First-principles data

BaSmCl5 (space group C2/c)
functional: r²SCAN+rVV10 shifted to the HSE06 gap
remark: 4f levels left out
optical absorption edge at 1 μm⁻¹ (direct transitions only): 5.61 eV
calculated energy difference ΔE (absorption onset minus band gap): 0.30 eV
optical absorption edge at 10 μm⁻¹ (direct transitions only): 6.49 eV
coefficient of direct absorption for 589 nm light: 0.00 per μm
ideal PCE at 0.5 μm absorber thickness (direct transitions only): 0.0 %

MgMn(CO3)2 (space group R-3)
functional: r²SCAN+U shifted to the HSE06 gap
optical absorption edge at 1 μm⁻¹ (direct transitions only): 5.87 eV
calculated energy difference ΔE (absorption onset minus band gap): 0.22 eV
optical absorption edge at 10 μm⁻¹ (direct transitions only): 6.12 eV
coefficient of direct absorption for 589 nm light: 0.00 per μm
ideal PCE at 0.5 μm absorber thickness (direct transitions only): 0.0 %